Computed values

intermetallic CaTa₂Ru₃ (P4/mmm) by r2SCAN → elastic constant (C11) 335 GPa, elastic constant (C12) 97.1 GPa, elastic constant (C13) 75.6 GPa, elastic constant (C33) 227 GPa, elastic constant (C44) 68.2 GPa, elastic constant (C66) 86.6 GPa
RbBa₂(N₃)₅ (P2/c) by r2SCAN → elastic constant (C44) 12.1 GPa, elastic constant (C55) 13.3 GPa, elastic constant (C66) 10.5 GPa, elastic constant (C15) -7.8 GPa, elastic constant (C25) 1.4 GPa, elastic constant (C35) 2.3 GPa
NaCu(IO₃)₃ (P-1) by r2SCAN → elastic constant (C45) -2.1 GPa, elastic constant (C46) 1.1 GPa, elastic constant (C56) -2.1 GPa
MgCdS₂ (magnesium cadmium sulfide) (P-4m2) by r2SCAN → elastic constant (C11) 92.4 GPa, elastic constant (C12) 35.7 GPa, elastic constant (C13) 53.0 GPa, elastic constant (C33) 71.8 GPa, elastic constant (C44) 28.3 GPa, elastic constant (C66) 10.8 GPa